Measured properties

Researchers measured Yb (0.4 to 4 K) and found that its Sommerfeld coefficient is 2.9 mJ/(mol K²).
Researchers measured Ru23Rh6Mo19Zr10 (I-43m, α-Mn type) and found that its Sommerfeld coefficient is 217.5 mJ/(mol K²).
When CeAl3 (low-temperature limit, heavy-fermion state) is measured, the Sommerfeld coefficient is 1600 mJ/(mol K²).
When CeMg3 (Fm-3m, BiF3 type) is measured, the Sommerfeld coefficient is 370 mJ/(mol K²).
When Nb is measured, the Sommerfeld coefficient is 7.9 mJ/(mol K²).
When TiH2 is measured, the Sommerfeld coefficient is 4.5 mJ/(mol K²).
Researchers measured Ni (below 5 K) and found that its Sommerfeld coefficient is 7.3 mJ/(mol K²).
When CeRhIn5 is measured, the Sommerfeld coefficient is 429.8 mJ/(mol K²).
Researchers measured TiBe2 and found that its Sommerfeld coefficient is 56.4 mJ/(mol K²).
Researchers measured Nb0.139Mo0.323Ru0.347Rh0.091Pd0.100 (hcp) and found that its Sommerfeld coefficient is 3.27 mJ/(mol K²).
When CeAl3 (approximate, low-temperature limit) is measured, the Sommerfeld coefficient is 1600 mJ/(mol K²).
When UNiSn (cubic, 5f contribution, ThNiSn specific heat subtracted; antiferromagnetic phase) is measured, the Sommerfeld coefficient is 18.99 mJ/(mol K²).
When Co2B is measured, the Sommerfeld coefficient is 13.401 mJ/(mol K²).
When Zn is measured, the Sommerfeld coefficient is 0.657 mJ/(mol K²).
When URu2Si2 (approximate value) is measured, the Sommerfeld coefficient is 60 mJ/(mol K²).
Researchers measured CePdAl (in 7 T along c, 4f part, extrapolated to 0 K) and found that its Sommerfeld coefficient is 134.1 mJ/(mol K²).
Researchers measured UPt3 (approximate, low temperature limit) and found that its Sommerfeld coefficient is 420 mJ/(mol K²).
Researchers measured Pb (Fm-3m, α, A1) and found that its Sommerfeld coefficient is 3.1 mJ/(mol K²).
When Li2Pt3B (P4332, filled β-Mn type) is measured, the Sommerfeld coefficient is 7.2 mJ/(mol K²).
Researchers measured Ag and found that its Sommerfeld coefficient is 0.64 mJ/(mol K²).
When CePt4Ge10.5Sb1.5 (Im-3, skutterudite) is measured, the Sommerfeld coefficient is 1734 mJ/(mol K²).
When Pt is measured, the Sommerfeld coefficient is 6.41 mJ/(mol K²).
Researchers measured V (bcc, high-purity sample) and found that its Sommerfeld coefficient is 9.67 mJ/(mol K²).
When CeAl3 (P63/mmc, SnNi3 type, C_M/T extrapolated to 0 K, zero field, heavy fermion) is measured, the Sommerfeld coefficient is 1200 mJ/(mol K²).
When K0.61CoO2 is measured, the Sommerfeld coefficient is 8.99 mJ/(mol K²).
Researchers measured CeS1.393 (I-43d, Th3P4 type, high-temperature value, from above the magnetic transition) and found that its Sommerfeld coefficient is 71.1 mJ/(mol K²).
Researchers measured CePd2Al (Pnma, polycrystal, YPd2Si type) and found that its Sommerfeld coefficient is 110 mJ/(mol K²).
Researchers measured BaPbO3 (oxygen-deficient, n-type) and found that its Sommerfeld coefficient is 0.6 mJ/(mol K²).
When Co is measured, the Sommerfeld coefficient is 5.02 mJ/(mol K²).
When Ag (low-temperature linear term, rough value) is measured, the Sommerfeld coefficient is 0.669 mJ/(mol K²).
When Ag (fcc) is measured, the Sommerfeld coefficient is 0.67 mJ/(mol K²).
Researchers measured CeAl3 (hexagonal, low temperature) and found that its Sommerfeld coefficient is 1600 mJ/(mol K²).